Ru3Co4Sn2 in P-3m1 | HSE06 (remark: not the ground state; doubtful: this method may have relaxed the cell to another structure than the given one) | unit-cell volume 132.0 Å³ | number of atoms in the cell 9 | volume per atom 14.67 Å³
Ga4P2AsSb in P3m1 | GFN1-xTB (tight binding) | unit-cell volume 194.7 Å³ | number of formula units Z 1
Y7Pt2Se2 in Imm2 | r2SCAN | unit-cell volume 563.4 Å³ | number of atoms in the cell 22
β-SiC | MACE-MPA-0+D3(BJ) (machine-learned potential) | unit-cell volume (Z = 4) 82.66 Å³
AuCd-type NbPt | HSE12s | unit-cell volume (4 atoms) 63.84 Å³ | volume per atom 15.96 Å³
Ba2Ni3PdP8 in P-4m2 | PBEsol | unit-cell volume (Z = 1) 247.7 Å³ | volume per atom 17.70 Å³
CoNiCu2 in Imm2 | SevenNet-0 (machine-learned potential) | unit-cell volume 90.41 Å³ | number of atoms in the cell 8
Hf3NbAl8 in R3m | r2SCAN | unit-cell volume (hexagonal axes, 36 atoms) 603.4 Å³ | volume per atom 16.76 Å³